DFT results

With r2SCAN+U, we obtain for Ni3Mg2O8 (C2/m, #12) a Γ_4ph/Γ_total of heat-carrying phonons at 300 K (r2SCAN+U, BTE) of 4.2 %.
With r2SCAN+U, we obtain for potassium metatitanate (K2TiO3) (Cmcm, #63) a Γ_4ph/Γ_total of heat-carrying phonons at 300 K (r2SCAN+U, BTE) of 26.1 %.